Computed values

InN in F-43m by r2SCAN => volume of the conventional unit cell (8 atoms) 125.3 Å³
Ba2Pt2Al intermetallic in No. 166 by SevenNet-0 (machine-learned potential) => volume of the unit cell (hexagonal axes) 533.0 Å³, number of formula units Z 3, volume per atom 35.53 Å³